Cd4Bi3SbO14 (C2/m) was studied in rMS-RPBEl (remark: doubtful: it includes the strain energy of another functional's geometry), where its ΔHf equals -0.79 eV per atom.
Within r2SCAN+rVV10, C₄H₅N₃BrCl (P1̄) is found to have a ΔHf of -0.18 eV per atom.
Within r²SCAN, Sb₂ScSi₂Zr (P4mm) is found to have a ΔHf of -0.56 eV per atom.
Ca3ScAlSb4 (C2/m) was studied in r²SCAN, where its ΔHf equals -0.99 eV per atom.
Within r²SCAN, AlGd₂Ge₂ (C2/c) is found to have a ΔHf of -0.79 eV per atom.
Ag₂HfRb₂Se₄ (C222) was studied in revTPSS (remark: doubtful: it includes the strain energy of another functional's geometry), where its ΔHf equals -0.96 eV per atom.
Within r2SCAN+D3(BJ)-ATM, TaNbW2BC (P1) is found to have a ΔHf of -0.36 eV per atom.
As₂FeRuV₂ (P2₁/m) (no spin) was studied in r²SCAN, where its ΔHf equals -0.27 eV per atom.